DFT results

We ran r2SCAN+rVV10 on tin(II) sulfate (space group Pnma, #62) and found that its Sn RMS displacement per axis at 0 K is 0.046 Å, its S RMS displacement per axis at 0 K is 0.046 Å and its O RMS displacement per axis at 0 K is 0.068 Å.